1. silver bismuth sulphide (R$\bar{3}$m): r2SCAN + SOC (remark: The undoped crystal's own electrons and holes change the coefficient by 10 μV/K or more up to 10¹⁹ per cm³ at 600 K and up to 10²⁰ at 900 K, and the second set's often at heavier doping and lower temperature too. Those values hang on the gap, and on giving electrons and holes the same relaxation time. r2SCAN usually makes a gap too narrow. HSE06 gives these bands a gap of 0.67 eV) intrinsic S at room temperature 51 μV/K, intrinsic S at 600 K 116 μV/K, intrinsic S at 900 K 139 μV/K
2. cadmium indium selenide (I$\bar{4}$2m): r2SCAN + SOC intrinsic S at 600 K -679 μV/K, intrinsic S at 900 K -449 μV/K
3. TlAgSe (Pnma): HSE06 + SOC intrinsic S at 600 K -321 μV/K, intrinsic S at 900 K -223 μV/K
4. Ca$_{5}$As$_{4}$ (Cmce): HSE06 + SOC intrinsic S at 600 K -41 μV/K, intrinsic S at 900 K -85 μV/K
5. InMo$_{3}$Se$_{3}$ (P6$_{3}$/m): r2SCAN + SOC (remark: The undoped crystal's own electrons and holes change the coefficient by 10 μV/K or more up to 10²⁰ per cm³ at 300 K, up to 10²⁰ at 600 K and up to 10²⁰ at 900 K, and the second set's often at heavier doping and lower temperature too. Those values, of which some even have their sign reversed, hang on the overlap, and on giving electrons and holes the same relaxation time. r2SCAN can close a real gap. HSE06 gives these bands no gap) intrinsic Seebeck coefficient along the a axis at 600 K -51 μV/K, intrinsic Seebeck coefficient along the a axis at 900 K -141 μV/K, thermopower S (undoped, c direction, 300 K) 11 μV/K, thermopower S (undoped, c direction, 600 K) 1 μV/K, thermopower S (undoped, c direction, 900 K) -3 μV/K
6. Bi$_{4}$SnS$_{7}$ (P$\bar{3}$m1): r2SCAN + SOC (remark: The undoped crystal's own electrons and holes change the coefficient by 10 μV/K or more up to 10¹⁸ per cm³ at 300 K, up to 10²⁰ at 600 K and up to 10²⁰ at 900 K, and the second set's often at heavier doping and lower temperature too. Those values, of which some even have their sign reversed, hang on the gap, and on giving electrons and holes the same relaxation time. r2SCAN usually makes a gap too narrow. HSE06 gives these bands a gap of 0.50 eV) intrinsic S at room temperature -253 μV/K, intrinsic S at 600 K -140 μV/K, intrinsic S at 900 K -112 μV/K
7. copper germanium telluride (Imm2): r2SCAN + SOC (remark: The undoped crystal's own electrons and holes change the coefficient by 10 μV/K or more up to 10²¹ per cm³ at 300 K, up to 10²¹ at 600 K and up to 10²¹ at 900 K, and the second set's often at heavier doping and lower temperature too. Those values, of which some even have their sign reversed, hang on the overlap, and on giving electrons and holes the same relaxation time. r2SCAN can close a real gap) intrinsic S at room temperature -1 μV/K, intrinsic S at 600 K -1 μV/K, intrinsic S at 900 K 1 μV/K
8. ErAgSn (P6$_{3}$mc): DFT-HSE06 intrinsic Seebeck coefficient along the a axis at room temperature -11 μV/K, intrinsic Seebeck coefficient along the a axis at 600 K -20 μV/K, intrinsic Seebeck coefficient along the a axis at 900 K -27 μV/K, thermopower S (undoped, c direction, 300 K) -10 μV/K, thermopower S (undoped, c direction, 600 K) -19 μV/K, thermopower S (undoped, c direction, 900 K) -23 μV/K
9. CaSn$_{2}$Se$_{3}$ (Immm): r2SCAN + SOC (remark: The undoped crystal's own electrons and holes change the coefficient by 10 μV/K or more up to 10¹⁹ per cm³ at 900 K, and the second set's often at heavier doping and lower temperature too. Those values hang on the gap, and on giving electrons and holes the same relaxation time. r2SCAN usually makes a gap too narrow. HSE06 gives these bands a gap of 0.72 eV) thermopower S (undoped, c direction, 300 K) 202 μV/K, thermopower S (undoped, c direction, 600 K) 125 μV/K, thermopower S (undoped, c direction, 900 K) 83 μV/K
10. AuAlTe2 (Pccm): r2SCAN + SOC intrinsic Seebeck coefficient along the a axis at 600 K -5 μV/K, intrinsic Seebeck coefficient along the a axis at 900 K -64 μV/K, intrinsic Seebeck coefficient along the b axis at 600 K -587 μV/K, intrinsic Seebeck coefficient along the b axis at 900 K -413 μV/K, thermopower S (undoped, c direction, 600 K) -53 μV/K, thermopower S (undoped, c direction, 900 K) 17 μV/K
11. Cu$_{2}$HgIn$_{2}$S$_{5}$ (Cm): r2SCAN + SOC (remark: The undoped crystal's own electrons and holes change the coefficient by 10 μV/K or more up to 10¹⁹ per cm³ at 300 K, up to 10²⁰ at 600 K and up to 10²⁰ at 900 K, and the second set's often at heavier doping and lower temperature too. Those values, of which some even have their sign reversed, hang on the gap, and on giving electrons and holes the same relaxation time. r2SCAN can close a real gap) 300 K undoped thermopower along the axis of third-highest σ -117 μV/K, 600 K undoped thermopower along the axis of third-highest σ -127 μV/K, 900 K undoped thermopower along the axis of third-highest σ -126 μV/K
12. MoZn$_{7}$ (Fm$\bar{3}$m): HSE06 + SOC intrinsic S at room temperature 2 μV/K, intrinsic S at 600 K 3 μV/K, intrinsic S at 900 K 4 μV/K
13. CaGa$_{2}$ (P6$_{3}$/mmc): r2SCAN + SOC (remark: The undoped crystal's own electrons and holes change the coefficient by 10 μV/K or more up to 10²⁰ per cm³ at 300 K, up to 10²⁰ at 600 K and up to 10²¹ at 900 K, and the second set's often at heavier doping and lower temperature too. Those values, of which some even have their sign reversed, hang on the overlap, and on giving electrons and holes the same relaxation time. r2SCAN can close a real gap. HSE06 gives these bands no gap) intrinsic Seebeck coefficient along the a axis at room temperature -18 μV/K, intrinsic Seebeck coefficient along the a axis at 600 K -37 μV/K, intrinsic Seebeck coefficient along the a axis at 900 K -51 μV/K, thermopower S (undoped, c direction, 300 K) 13 μV/K, thermopower S (undoped, c direction, 600 K) 20 μV/K, thermopower S (undoped, c direction, 900 K) 23 μV/K
14. VFe$_{4}$AlSi$_{2}$ (R$\bar{3}$m): r2SCAN + SOC (remark: The undoped crystal's own electrons and holes change the coefficient by 10 μV/K or more up to 10¹⁸ per cm³ at 600 K and up to 10¹⁹ at 900 K, and the second set's often at heavier doping and lower temperature too. Those values hang on the gap, and on giving electrons and holes the same relaxation time) intrinsic Seebeck coefficient along the a axis at 600 K 427 μV/K, intrinsic Seebeck coefficient along the a axis at 900 K 307 μV/K, thermopower S (undoped, c direction, 600 K) 424 μV/K, thermopower S (undoped, c direction, 900 K) 313 μV/K
15. Sr$_{6}$Se$_{5}$ (C2/m): r2SCAN + SOC (remark: The undoped crystal's own electrons and holes change the coefficient by 10 μV/K or more up to 10¹⁸ per cm³ at 300 K, up to 10²⁰ at 600 K and up to 10²⁰ at 900 K, and the second set's often at heavier doping and lower temperature too. Those values, of which some even have their sign reversed, hang on the gap, and on giving electrons and holes the same relaxation time. r2SCAN usually makes a gap too narrow. HSE06 gives these bands a gap of 0.71 eV) thermoelectric power of the undoped crystal along its lowest-resistivity direction at room temperature -425 μV/K, thermoelectric power of the undoped crystal along its lowest-resistivity direction at 600 K -294 μV/K, thermoelectric power of the undoped crystal along its lowest-resistivity direction at 900 K -237 μV/K, undoped Seebeck coefficient along the second-best conducting direction at room temperature -636 μV/K, undoped Seebeck coefficient along the second-best conducting direction at 600 K -369 μV/K, undoped Seebeck coefficient along the second-best conducting direction at 900 K -285 μV/K
16. Cd2TeS (I-42d): HSE06 + SOC intrinsic S at 900 K -649 μV/K
17. InAlO2 (R-3m): r2SCAN + SOC (remark: The undoped crystal's own electrons and holes change the coefficient by 10 μV/K or more up to 10¹⁸ per cm³ at 300 K, up to 10¹⁹ at 600 K and up to 10¹⁹ at 900 K, and the second set's often at heavier doping and lower temperature too. Those values hang on the gap, and on giving electrons and holes the same relaxation time. r2SCAN usually makes a gap too narrow. HSE06 gives these bands a gap of 0.38 eV) intrinsic Seebeck coefficient along the a axis at room temperature 347 μV/K, intrinsic Seebeck coefficient along the a axis at 600 K 168 μV/K, intrinsic Seebeck coefficient along the a axis at 900 K 100 μV/K, thermopower S (undoped, c direction, 300 K) -577 μV/K, thermopower S (undoped, c direction, 600 K) -421 μV/K, thermopower S (undoped, c direction, 900 K) -366 μV/K
18. Bi$_{3}$InSn$_{2}$Se$_{8}$ (C2/m): r2SCAN + SOC (remark: The undoped crystal's own electrons and holes change the coefficient by 10 μV/K or more up to 10²⁰ per cm³ at 300 K, up to 10²⁰ at 600 K and up to 10²¹ at 900 K, and the second set's often at heavier doping and lower temperature too. Those values, of which some even have their sign reversed, hang on the gap, and on giving electrons and holes the same relaxation time. r2SCAN usually makes a gap too narrow. HSE06 gives these bands a gap of 0.08 eV) thermoelectric power of the undoped crystal along its lowest-resistivity direction at room temperature -97 μV/K, thermoelectric power of the undoped crystal along its lowest-resistivity direction at 900 K -67 μV/K, undoped Seebeck coefficient along the second-best conducting direction at room temperature -98 μV/K, undoped Seebeck coefficient along the second-best conducting direction at 600 K -83 μV/K, undoped Seebeck coefficient along the second-best conducting direction at 900 K -72 μV/K
19. ordered WSe$_{0.5}$S$_{1.5}$ (P$\bar{6}$m2): r2SCAN + SOC (remark: The undoped crystal's own electrons and holes change the coefficient by 10 μV/K or more up to 10¹⁸ per cm³ at 900 K, and the second set's often at heavier doping and lower temperature too. Those values hang on the gap, and on giving electrons and holes the same relaxation time. r2SCAN usually makes a gap too narrow. HSE06 gives these bands a gap of 1.14 eV) intrinsic S at 600 K -225 μV/K, intrinsic S at 900 K -176 μV/K
20. αII-oxovanadium(V) phosphate: r2SCAN + SOC intrinsic Seebeck coefficient along the a axis at 900 K 557 μV/K, thermopower S (undoped, c direction, 900 K) 274 μV/K
21. monoclinic SiAs (C2/m): r2SCAN + SOC (remark: The undoped crystal's own electrons and holes change the coefficient by 10 μV/K or more up to 10¹⁸ per cm³ at 900 K, and the second set's often at heavier doping and lower temperature too. Those values hang on the gap, and on giving electrons and holes the same relaxation time. r2SCAN usually makes a gap too narrow. HSE06 gives these bands a gap of 1.52 eV) thermoelectric power of the undoped crystal along its lowest-resistivity direction at 900 K 210 μV/K, undoped Seebeck coefficient along the second-best conducting direction at 600 K -441 μV/K, undoped Seebeck coefficient along the second-best conducting direction at 900 K -359 μV/K, 600 K undoped thermopower along the axis of third-highest σ -928 μV/K, 900 K undoped thermopower along the axis of third-highest σ -728 μV/K
22. cubic BaPtAs: HSE06 + SOC intrinsic S at room temperature 21 μV/K, intrinsic S at 600 K 13 μV/K, intrinsic S at 900 K -4 μV/K
23. indium sesquitelluride (Imm2): r2SCAN + SOC (remark: The undoped crystal's own electrons and holes change the coefficient by 10 μV/K or more up to 10¹⁸ per cm³ at 600 K and up to 10¹⁹ at 900 K, and the second set's often at heavier doping and lower temperature too. Those values, of which some even have their sign reversed, hang on the gap, and on giving electrons and holes the same relaxation time. r2SCAN usually makes a gap too narrow. HSE06 gives these bands a gap of 0.86 eV) intrinsic S at room temperature -550 μV/K, intrinsic S at 600 K -295 μV/K, intrinsic S at 900 K -228 μV/K
24. Ba$_{9}$Ge$_{4}$O (I4/m): HSE06 + SOC intrinsic Seebeck coefficient along the a axis at room temperature -505 μV/K, intrinsic Seebeck coefficient along the a axis at 600 K -283 μV/K, intrinsic Seebeck coefficient along the a axis at 900 K -218 μV/K, thermopower S (undoped, c direction, 300 K) -237 μV/K, thermopower S (undoped, c direction, 600 K) -197 μV/K, thermopower S (undoped, c direction, 900 K) -146 μV/K
25. Ti$_{3}$GaC$_{2}$ (P6$_{3}$/mmc): r2SCAN + SOC (remark: The undoped crystal's own electrons and holes change the coefficient by 10 μV/K or more up to 10²¹ per cm³ at 300 K, up to 10²¹ at 600 K and up to 10²¹ at 900 K, and the second set's often at heavier doping and lower temperature too. Those values hang on the overlap, and on giving electrons and holes the same relaxation time. r2SCAN can close a real gap. HSE06 gives these bands no gap) intrinsic Seebeck coefficient along the a axis at room temperature 13 μV/K, intrinsic Seebeck coefficient along the a axis at 600 K 22 μV/K, intrinsic Seebeck coefficient along the a axis at 900 K 29 μV/K
26. diindium trioxide (Pnma): r2SCAN + SOC (remark: The undoped crystal's own electrons and holes change the coefficient by 10 μV/K or more up to 10¹⁸ per cm³ at 600 K and up to 10¹⁹ at 900 K, and the second set's often at heavier doping and lower temperature too. Those values, of which some even have their sign reversed, hang on the gap, and on giving electrons and holes the same relaxation time. r2SCAN usually makes a gap too narrow. HSE06 gives these bands a gap of 1.68 eV) intrinsic Seebeck coefficient along the a axis at 600 K -626 μV/K, intrinsic Seebeck coefficient along the a axis at 900 K -412 μV/K, intrinsic Seebeck coefficient along the b axis at 600 K -678 μV/K, intrinsic Seebeck coefficient along the b axis at 900 K -435 μV/K, thermopower S (undoped, c direction, 600 K) -685 μV/K, thermopower S (undoped, c direction, 900 K) -440 μV/K
27. Li2BaSi (Pmmn): r2SCAN + SOC (remark: The undoped crystal's own electrons and holes change the coefficient by 10 μV/K or more up to 10²⁰ per cm³ at 300 K, up to 10²⁰ at 600 K and up to 10²⁰ at 900 K, and the second set's often at heavier doping and lower temperature too. Those values hang on the overlap, and on giving electrons and holes the same relaxation time. r2SCAN can close a real gap. HSE06 gives these bands no gap) intrinsic S at room temperature 13 μV/K, intrinsic S at 600 K 13 μV/K, intrinsic S at 900 K 9 μV/K
28. BaMg$_{5}$Si$_{3}$ (Cmcm): HSE06 + SOC thermopower S (undoped, c direction, 300 K) -94 μV/K, thermopower S (undoped, c direction, 600 K) -59 μV/K, thermopower S (undoped, c direction, 900 K) -34 μV/K
29. SrMgSn (Pnma): r2SCAN + SOC (remark: The undoped crystal's own electrons and holes change the coefficient by 10 μV/K or more up to 10¹⁹ per cm³ at 300 K, up to 10²⁰ at 600 K and up to 10²⁰ at 900 K, and the second set's often at heavier doping and lower temperature too. Those values, of which some even have their sign reversed, hang on the overlap, and on giving electrons and holes the same relaxation time. r2SCAN can close a real gap. HSE06 gives these bands no gap) intrinsic Seebeck coefficient along the a axis at room temperature 30 μV/K, intrinsic Seebeck coefficient along the a axis at 600 K 44 μV/K, intrinsic Seebeck coefficient along the a axis at 900 K 36 μV/K, intrinsic Seebeck coefficient along the b axis at room temperature -53 μV/K, intrinsic Seebeck coefficient along the b axis at 600 K -99 μV/K, intrinsic Seebeck coefficient along the b axis at 900 K -105 μV/K
30. Ba3P4 (Fdd2): r2SCAN + SOC (remark: The undoped crystal's own electrons and holes change the coefficient by 10 μV/K or more up to 10¹⁸ per cm³ at 600 K and up to 10¹⁹ at 900 K, and the second set's often at heavier doping and lower temperature too. Those values, of which some even have their sign reversed, hang on the gap, and on giving electrons and holes the same relaxation time. r2SCAN usually makes a gap too narrow. HSE06 gives these bands a gap of 1.09 eV) intrinsic Seebeck coefficient along the a axis at room temperature -383 μV/K, intrinsic Seebeck coefficient along the a axis at 600 K -143 μV/K, intrinsic Seebeck coefficient along the a axis at 900 K -63 μV/K, intrinsic Seebeck coefficient along the b axis at 600 K -212 μV/K, intrinsic Seebeck coefficient along the b axis at 900 K -297 μV/K
31. SrCu$_{2}$F$_{8}$ (I422): r2SCAN + SOC (remark: The holes are so heavy that they may hop rather than move in bands, which the calculation assumes) intrinsic Seebeck coefficient along the a axis at 900 K 285 μV/K, thermopower S (undoped, c direction, 900 K) -944 μV/K
32. InSiTe3 (P-31m): r2SCAN + SOC (remark: The undoped crystal's own electrons and holes change the coefficient by 10 μV/K or more up to 10¹⁸ per cm³ at 600 K and up to 10¹⁹ at 900 K, and the second set's often at heavier doping and lower temperature too. Those values, of which some even have their sign reversed, hang on the gap, and on giving electrons and holes the same relaxation time. r2SCAN usually makes a gap too narrow. HSE06 gives these bands a gap of 0.81 eV) intrinsic Seebeck coefficient along the a axis at room temperature 252 μV/K, intrinsic Seebeck coefficient along the a axis at 600 K 5 μV/K, intrinsic Seebeck coefficient along the a axis at 900 K -87 μV/K, thermopower S (undoped, c direction, 300 K) -735 μV/K, thermopower S (undoped, c direction, 600 K) -371 μV/K, thermopower S (undoped, c direction, 900 K) -240 μV/K